According to r²SCAN shifted to the HSE06 gap, Ca6N3I2Cl in P-3m1 has an E_onset (direct absorption, α = 1/μm) of 3.50 eV, a calculated absorption threshold measured from the band-gap energy of 0.15 eV, an E_onset (direct absorption, α = 10/μm) of 3.90 eV, an α_dir(589 nm) of 0.00 per μm and a η_max of an ideal 0.5 μm thick solar cell (direct transitions only) of 1.2 %. According to r2SCAN, LiGdAg3Ir3(SO4)8 in P-1 has a modulus of rigidity (G) of 26 GPa and a Young modulus of 68 GPa. At the r2SCAN level, Al1 Cu1 Zr1 in No. 74 shows a spin polarization P close to the Fermi level of -4.53 %, a Hill-averaged shear modulus GH of 81.28 GPa, a VRH Young's modulus of 200.9 GPa, a Poisson's ratio (Hill) of 0.236, a longitudinal wave velocity of the polycrystalline aggregate of 6.162 km s⁻¹ and a transverse acoustic velocity vT in polycrystalline form of 3.623 km s⁻¹. At the r²SCAN+rVV10 with HSE06 band edges level, Cu vacancy in Cu2HgSiTe3S in Cm (in the growth that favours it most) shows a defect formation energy of the 0 charge state for EF at the valence band edge of 0.48 eV and a defect formation energy of the -1 charge state for EF at the valence band edge of 0.50 eV. According to r2SCAN, Ca1 Cu2 F8 in No. 97 has a ΔE_hull of 75 meV per atom, a cohesive energy (E_coh) of 3.83 eV per atom and a density ρ of 3.65 g/cm³. At the r2SCAN level, ZrAgAl in Pnma shows a density of electronic states at εF of 0.34 per eV per atom. At the r2SCAN level, delafossite LaCuO2 shows a dω_max/dP of 6.7 cm-1/GPa, a Grüneisen parameter of the highest-frequency mode of 1.11, a lowest Grüneisen parameter among modes from 50 cm-1 upward of 0.8 and a bulk modulus of 107 GPa. Experiment gives it a bulk modulus of 154 GPa (delafossite, powder, 298 K, 3rd-order Birch-Murnaghan fit, high-pressure XRD). According to HSE06+D3, Bi1 Cl2 Sb1 Te2 in No. 6 has a mean atomic volume of 32.6 A^3/atom.